Computed values

Task: estimate the r²SCAN result for Sr2PdPtSn4 in Amm2 (remark: metallic, and in good metals electrons carry most of the heat).
Answer: ratio of bulk modulus to shear modulus 2.47, vl 3.39 km s⁻¹, shear-wave speed cs 1.74 km s⁻¹, average sound velocity 1.95 km s⁻¹, ΘD 197 K and minimum phonon thermal conductivity 0.44 W/m·K

Q: What does r²SCAN give for EuMn2As2 in P-3m1?
A: The average Bader volume of Eu is 20.3 Å³, the average Bader volume of Mn is 15.0 Å³ and the average Bader volume of As is 30.4 Å³.

Q: What does r2SCAN+rVV10 give for KLaS2 in P63/mmc?
A: The E_f is -2.19 eV per atom.

Q: What does r²SCAN give for Mn5Co6Sb in Immm?
A: The g(EF) is 0.58 per eV per atom.

Q: What does r²SCAN give for Ti2Pd2Zn3 in C2/m?
A: The volume-specific absorption cross-section σ_abs/V of a small sphere in H₂O (400–700 nm) is 17 μm²/μm³ and the volume-specific absorption cross-section σ_abs/V of a small sphere in H₂O (700–1350 nm) is 4.2 μm²/μm³.

Task: estimate the r²SCAN result for Mn6NiPdN2 in P4/mmm.
Answer: volume-specific absorption cross-section σ_abs/V of a small sphere in H₂O (400–700 nm) 15 μm²/μm³ and volume-specific absorption cross-section σ_abs/V of a small sphere in H₂O (700–1350 nm) 5.9 μm²/μm³

Task: estimate the r2SCAN+rVV10 with HSE06 band edges result for H_i in BaAgScSe3 in P21/m (in the growth regime where the defect forms most readily).
Answer: defect formation enthalpy with the Fermi energy at midgap 1.71 eV

Task: estimate the r²SCAN result for LiTaRuSi in F-43m.
Answer: me* (DOS) 0.74 mₑ, conduction-band effective DOS at 300 K 1.6e+19 cm⁻³, E_CB2 − E_CB1 1.40 eV, hole eff. mass 0.63 mₑ, density-of-states mass md* for holes 2.5 mₑ and effective density of states in the valence band at 300 K 1e+20 cm⁻³

Task: estimate the PBEsol+DMFT result for Ba6Co2NiGe3 in Cm.
Answer: largest paramagnetic-state d-shell local moment at long times 0.462 μ_B, largest unscreened (instantaneous) d-shell local moment 1.423 μ_B and quasiparticle mass renormalisation 1.343

Task: estimate the HSE result for Sc2HfAu in P4/mmm.
Answer: elastic Debye temperature θD 285.5 K

Task: estimate the r2SCAN shifted to the HSE06 gap + SOC result for Rb5PaSe5 in C2/m.
Answer: calculated offset of the absorption onset above the band gap 0.00 eV, optical absorption edge at 10 μm⁻¹ (direct transitions only) 3.05 eV, α_dir(589 nm) 0.00 per μm and photovoltaic efficiency limit of a 0.5 μm film from direct optical transitions 15.1 %

Task: estimate the r2SCAN+rVV10 result for PdSeS in P212121.
Answer: effective electron mass in the b direction 0.32 mₑ, a-axis electron effective mass 0.43 mₑ and electron m* (∥ c) 0.99 mₑ

Q: What does r²SCAN give for a (1-11) slab of V9O17 in P-1 (outermost layer O, subsurface 2 O and 2 V and, on the other side, outermost layer O, subsurface 2 O and V)?
A: The mean specific surface energy is 1.14 J/m^2 and the mean surface stress (fxx + fyy)/2 (tension positive) is 0.5 N/m.

Q: What does r2SCAN+rVV10 shifted to the HSE06 gap give for C11H19N4O4P in P-1?
A: The long-wavelength limit of the optical refractive index n∞ is 1.66, the ion-clamped dielectric constant is 2.75, the RI at 589 nm is 1.68, the optical anisotropy Δn in the long-wavelength limit is 0.109, the birefringence (λ = 589 nm) is 0.118 and the Abbe number (νd) is 41.

Q: What does r²SCAN give for Nb12ZnAl3 in Pmmm?
A: The real dielectric function ε1(633 nm) is -4.0 and the imaginary relative permittivity (2nk) at 633 nm is 28.

Task: estimate the r²SCAN result for Y3Rh9Zn3Si2 in P-62m.
Answer: average interband ε₂ between 800 and 2500 nm 42

Q: What does r2SCAN + SOC give for electron carriers in ordered CdTe0.5Se0.5 in I-42d?
A: The maximum PF/τ at 300 K is 1.2 ×10¹⁰ W/(m K² s), the maximum PF/τ at 600 K is 3.2 ×10¹⁰ W/(m K² s) and the maximum PF/τ at 900 K is 5.8 ×10¹⁰ W/(m K² s).

Q: What does r²SCAN give for ZrIrSn in F-43m?
A: The g(EF) is 1.59 per eV per atom.

Q: What does r2SCAN + SOC give for hole-type charge carriers in eulytite (Bi4Si3O12)?
A: The thermopower at 600 K for a doping level of 1e+18 cm⁻³ is 705 uV/K, the thermopower at 600 K for a doping level of 1e+19 cm⁻³ is 506 uV/K, the thermopower at 600 K for a doping level of 1e+20 cm⁻³ is 310 uV/K and the thermopower at 600 K for a doping level of 1e+21 cm⁻³ is 127 uV/K.

Q: What does PET-OMat (a learned potential that was trained on PBE), at its own relaxed structure and not DFT's give for D022 TaAl3?
A: The E_f is -0.32 eV per atom.
Experiment gives TaAl3 (I4/mmm) a formation enthalpy of -95.3 kJ/mol (298 K, Knudsen effusion mass spectrometry).

Task: estimate the r2SCAN+rVV10 shifted to the HSE06 gap result for C14H6CuN7 in C2221.
Answer: optical absorption edge at 1 μm⁻¹ (direct transitions only) 3.36 eV, calculated offset of the absorption onset above the band gap 0.10 eV, optical absorption edge at 10 μm⁻¹ (direct transitions only) 3.44 eV, α_dir(589 nm) 0.00 per μm and photovoltaic efficiency limit of a 0.5 μm film from direct optical transitions 1.8 %

Task: estimate the r2SCAN with HSE06 band edges result for Be_Y in bixbyite Y2O3 (under growth conditions most conducive to the defect, on the 8a site at (0, 0, 0)).
Answer: E_form at the VBM (q = +3) 1.16 eV, E_form at the VBM (q = +2) 1.88 eV, E_form at the VBM (q = 0) 3.65 eV and E_form at the VBM (q = -1) 5.18 eV

Q: What does r2SCAN+D3(BJ) give for Ga3Se2S in P3m1 (-0.75% isotropic strain within the (0001) plane)?
A: The harmonic average of the effective mass of holes over crystal directions is 0.383 mₑ, the E(ε) − E(0) is 1.210 meV per atom and the ⟨σ∥⟩ (tension positive) is -1.019 GPa.

Q: What does r2SCAN+rVV10 give for Nb (110) on top of baddeleyite-structured HfO2 (−111)?
A: The interfacial spacing d is 1.53 Å.

Task: estimate the r²SCAN result for NiCu2Ga8 in C2/m.
Answer: optical reflectivity R at 450 nm 73 %, optical reflectivity R at 550 nm 76 %, optical reflectivity R at 633 nm 77 % and optical reflectivity R at 650 nm 78 %

Q: What does r2SCAN+rVV10 give for HoS (100) on a MgAl2O4 (110) substrate (remark: this method failed a lab check: work of separation)?
A: The work of separation is 1.43 J/m^2.

Q: What does r²SCAN give for PtAg5 in Cm?
A: The real dielectric function ε1(633 nm) is -10 and the imaginary relative permittivity (2nk) at 633 nm is 13.

Task: estimate the r²SCAN result for CaS3O10 in P21/c.
Answer: electron band mass 1.00 mₑ

Q: What does r²SCAN give for Ca2Co2BSi in Immm (-3% isotropic strain within the (100) plane)?
A: The average volume per atom is 17.1 Å³ per atom.

Task: estimate the r²SCAN result for NiCu3 in Pmmn.
Answer: volume-specific absorption cross-section σ_abs/V of a small sphere in H₂O (400–700 nm) 18 μm²/μm³ and volume-specific absorption cross-section σ_abs/V of a small sphere in H₂O (700–1350 nm) 4.6 μm²/μm³

Q: What does r²SCAN give for ZnBeO2 in I-42d (temperature: 300 K)?
A: The Λ_median of heat-carrying phonons is 150 nm, the median group velocity vg of the heat carriers is 4.1 km s⁻¹ and the median relaxation time of heat-carrying phonons is 34 ps.

Q: What does r2SCAN+U give for La3Fe2Cr2CmO12 in Pmm2?
A: The average volume per atom is 11.8 Å³ per atom.